First-principles data

Crystal, Space group, Case, Method, Remark, Result
tetragonal zirconium palladium bismuth arsenide (Zr₃Pd₄Bi₂As₂), No. 121, -, DFT (PBEsol), doubtful: the gap is so narrow that the bands may be inverted, harmonic mean of the directional hole effective masses 1.024 m₀
orthorhombic C₂H₆Te₂, No. 19, -, r²SCAN+rVV10, -, harmonic mean of the directional hole effective masses 1.099 m₀
tetragonal ordered Cs₀.₅Rb₀.₅LiS, No. 99, -, DFT (PBEsol), -, harmonic mean of the directional hole effective masses 1.071 m₀; G_Hill 14.90 GPa; modulus of elasticity (Hill average) 36.91 GPa; stiffness matrix element C11 50.42 GPa; stiffness matrix element C12 11.18 GPa
orthorhombic KRbGeAs₂, No. 46, -, AM05, -, harmonic mean of the directional hole effective masses 1.010 m₀
orthorhombic BeZn₄S₄Se, No. 44, -, r2SCAN meta-GGA, -, harmonic mean of the directional hole effective masses 0.442 m₀
orthorhombic La₂YBiO₄Te₂, No. 38, -2% axial strain in the [010] direction, r2SCAN meta-GGA, -, harmonic mean of the directional hole effective masses 0.614 m₀; elastic strain energy 3.719 meV/atom; uniaxial tensile stress (negative in compression) -2.748 GPa
monoclinic C₁₂H₈AgN₅Se₃, No. 5, -, DFT-LDA, -, harmonic mean of the directional hole effective masses 0.454 m₀
rhombohedral magnesium zinc oxide (Mg₄Zn₃O₇), No. 166, -, DFT-LDA, -, harmonic mean of the directional hole effective masses 1.160 m₀
monoclinic calcium gallium phosphide (Ca₃Ga₂P₄), No. 15, -, r2SCAN meta-GGA, -, harmonic mean of the directional hole effective masses 0.321 m₀
tetragonal ordered Mg₀.₄Cd₀.₂Zn₀.₄Se, No. 119, -, DFT (PBEsol), -, harmonic mean of the directional hole effective masses 0.345 m₀
monoclinic gold aluminum selenide (AuAlSe₂), No. 15, -, r2SCAN meta-GGA, -, harmonic mean of the directional hole effective masses 0.476 m₀; max. Γ phonon freq. (computed cell) 368.7 cm-1
hexagonal cadmium manganese telluride (Cd₂MnTe₃), No. 186, -, r2SCAN meta-GGA, not the ground state, harmonic mean of the directional hole effective masses 0.273 m₀; largest atomic spin magnetic moment 4.591 Bohr magnetons